Compound, Space group, Functional, Remark, Maximum atomic magnetic moment μ_max [Bohr magnetons], Saturation magnetisation μ_0M_s [T], Absolute spin polarisation at the Fermi level [%], Ferromagnetic stabilization energy relative to the lowest competing magnetic order [meV per magnetic atom]
Fe3AlB4, "Pmmm, #47", DFT-r2SCAN, -, 2.14, 0.88, 2, 24
IrWTe4, "Pmn2_1, #31", r2SCAN+rVV10, the magnetic order is undecided, 0.74, 0.00, 34, -3
U2ReGe10, "P4/mmm, #123", DFT-r2SCAN, -, 2.05, 0.00, 0.00, -27
WCo6Al, "Fm-3m, #225", DFT-r2SCAN, -, 1.40, 0.00, 0.00, -7